According to Boltzmann equation in r2SCAN, Be₆SiO₈ in P4̄2m (temperature: 300) has a Tr(κL)/3 at 300 K from DFT (r2SCAN) and the Boltzmann transport equation of 103.06 W m⁻¹ K⁻¹, a lattice thermal conductivity along the least conductive direction at 300 K (r2SCAN) of 100.7 W m⁻¹ K⁻¹, a κL anisotropy (max/min) at 300 K from the r²SCAN phonon BTE of 1.07, a mean ratio of phonon line width to phonon frequency at 300 K (DFT-BTE, r2SCAN) of 0.25 % and a coherence fraction κC/(κP + κC) at 300 K from r2SCAN BTE calculations of 0.46 %.

At the DFT (r2SCAN) level, Eu₅(BO₃)₃Cl in C222₁ shows a saturation magnetisation μ_0M_s of 1.57 T.

According to DFT (r2SCAN), LaPt₄Bi in F4̄3m has a cell volume per atom of 19.6 Å3/atom.

According to DFT (r2SCAN), D03 Fe₃Ga has a color coordinate L* of 80, an a* value of -1, a CIE b* of 6 and a chroma C* of 6.

At the DFT (r2SCAN) level, Ba₃MgIn in Cmcm shows a ΔEf of -0.27 eV atom⁻¹.

At the r2SCAN+rVV10 level, a small electron polaron in ZrOTe in P4/nmm (remark: no self-trapped carrier was found) shows a self-trapping energy of 0.00 eV.

At the PBEsol+D3 level, InAl2P3 in Imm2 (+1.2% biaxial strain in the (001) plane) shows a computed bandgap energy of 1.39 eV.

According to r2SCANh, stannite Cu₂CdSiTe₄ in I4̄2m has a computed smallest direct band-gap energy Eg,dir of 1.32 eV, a crystal density of 5.78 g/cm³ and an energy relative to the most stable decomposition products of -4 meV/atom. Experimentally, it has a density of 5.8811 g/cm³ (tetragonal, calculated from X-ray cell).

At the DFT (r2SCAN) level, Ti₂FeIr₂CuAl₂ in P4̄m2 shows a minimum Ti–Fe interatomic distance of 2.59 angstrom, a minimum Ti–Ir interatomic distance of 2.59 angstrom, a minimum Cu–Al interatomic distance of 2.61 angstrom, a minimum Fe–Al interatomic distance of 2.61 angstrom and a minimum Ir–Al interatomic distance of 2.61 angstrom.

At the DFT (r2SCAN) level, Sc₂Pd₂Ga in Immm shows a cell volume per atom of 18.1 Å3/atom.

At the r2SCAN+rVV10 level, Fr2NaLaCl6 in Fm-3m shows a mean atoms-in-molecules (AIM) charge on Fr of 0.89 e, a mean atoms-in-molecules (AIM) charge on Na of 0.88 e, a mean atoms-in-molecules (AIM) charge on La of 2.09 e and a mean atoms-in-molecules (AIM) charge on Cl of -0.79 e.

At the r2SCAN+rVV10 level, Ba₁₅VP₄₈ in P1 (remark: the magnetic order is undecided) shows a highest magnetic moment on any atom of 2.42 μB, a saturation magnetisation μ_0M_s of 0.02 T and an energy of the lowest non-ferromagnetic order relative to the ferromagnetic state of 0.0 meV per magnetic atom.

According to DFT (r2SCAN), SrCaGa₂Sn₂ in P6₃/mmc has a color coordinate L* of 80, an a* value of 0.00, a CIE b* of 1 and a chroma C* of 1.

According to DFT (r2SCAN), GaAl₅O₉ in P3̄ has a cell volume per atom of 8.7 Å3/atom.

At the DFT (r2SCAN) level, MgZrIrAl in F4̄3m (remark: without LO-TO splitting) shows a highest optical phonon frequency at Γ of 338 cm⁻¹.

According to DFT (r2SCAN), LaRhPtAl₂ in P4/nmm has a 450 nm reflectance of 50 %, a 550 nm reflectance of 53 %, a 633 nm reflectance of 54 % and a 650 nm reflectance of 54 %.

According to DFT (r2SCAN), Sr4AgSn in C2/c has a computed Eg^SOC of 0.00 eV.

At the DFT (r2SCAN) level, V₄NiGa in Cmmm shows an interband imaginary permittivity ε″ at 3 eV of 21 and an interband imaginary permittivity ε″ at 5 eV of 11.

At the DFT-PBEsol level, ZrRhPdCu in Pmmm shows a cell volume per atom of 14.8 Å3/atom.

According to optB88-vdW, half-Heusler HfPtGe in F-43m (+3.6% uniaxial strain along [001]) has a softest optical mode frequency at q = 0 (negative if unstable) of 160.6 cm⁻¹.

According to r2SCAN+rVV10, C₁₀H₁₁NO₂ in P2₁ has a n(N 2p) per atom summed over filled states of 3.5 and an occupied N 2p band centre relative to the VBM of -3.20 eV.

At the DFT (r2SCAN) level, Y₂ScRh in Imm2 shows an elastic modulus c44 of 40.1 GPa, an elastic modulus c55 of 38.5 GPa and an elastic modulus c66 of 28.0 GPa.

According to r2SCAN+rVV10, L10 NbIr(101)/rhombohedral Sb₂TeSe₂(0001) (remark: this method failed a lab check: work of separation) has a W_sep of 1.50 J/m^2.

According to DFT (r2SCAN), LaMnRu in Imma has a net magnetization of 0.00 Bohr magnetons per atom.

According to r2SCAN+U shifted to the HSE06 gap, FeOF in Pmn2₁ has a refractive index along the a axis at 589 nm of 2.14, a nb(589 nm) of 1.94 and a nc(589 nm) of 2.11.

At the r2SCAN+D3(BJ) level, C substituting for N (site 2 of 6) in HfZrTi₄N₆ in P3m1 (1 out of 24) shows a mean density of states in a window of roughly ±0.4 eV centred on EF of 0.377 states/eV per atom.

At the r2SCAN, from the Fermi surface level, ScGa in Pm3̄m shows an average plasma frequency of 3.82 eV.

At the DFT-PBEsol level, W₃Rh in Immm (in the W₃Ag lattice) shows a mean density of states in a window of roughly ±0.2 eV centred on EF of 0.955 states/eV per atom, a ⟨vF⟩ of 3.432 10⁵ m/s, a direction-averaged Drude plasma frequency of 5.081 eV and an orientationally averaged ρλ figure of merit of 8.437 10⁻¹⁶ Ω m².

At the hybrid DFT (HSE06) level, Ru substituting for Sn in stannite-type Cu₂HgSnTe₄ (1 out of 4) (remark: doubtful: it includes the strain energy of another functional's geometry) shows a ΔE_sub of 1.42 eV.

According to DD-RSH-CAM, C substituting for As in Ba₁₃Sn₈Si₆As₂₂ in I4̄2m (8g site at (0.19, 0, 0.5)) (remark: further charges may be stable) has a transition level ε(0/1-) measured from the VBM of 0.23 eV and a transition level ε(0/1-) measured down from the CBM of 0.95 eV.

According to r2SCAN+rVV10, TiTeO₃F₂ in P2₁/m has an electron band mass of 4.50 mₑ.

At the DFT (r2SCAN) level, Ti₆InBi in Pm3̄ shows a ΔEf of -0.17 eV atom⁻¹.